## Cs2RbLaF6 in Fm-3m
HSE06+BSE results
remark: doubtful
binding energy of the lowest Q = 0 exciton: 1.985 eV
E_opt (first bright exciton): 6.457 eV
n at 589 nm including e–h interaction: 1.500

## Ta₂Ru₃Pd₃ in Pmmm, indium-on-palladium substitution (InPd) (next to 2 Pd, 6 Ru and 4 Ta), substitution level 1/12
DFT-LDA results
remark: doubtful: it includes the strain energy of another functional's geometry
substitution energy: 0.50 eV

## Sr₅CdO₆ in C2/m
MACE-MPA-0 (machine-learned potential) results
lowest optical phonon frequency at Γ (imaginary shown as negative): 76.28 cm-1

## magnesium carbonate in Pnma
r2SCAN shifted to the HSE06 gap results
n_∞: 1.62
high-frequency relative permittivity: 2.63
n at 589 nm: 1.63
birefringence Δn at long wavelengths: 0.128
birefringence value (Δn) at λ = 589 nm: 0.133
Abbe no.: 74
measured: MgCO3 (magnesite, R-3c): size of the birefringence = 0.202 (single crystal, at 589 nm); MgCO3 (trigonal): refractive index = 1.7 (at 589 nm, higher of two listed values)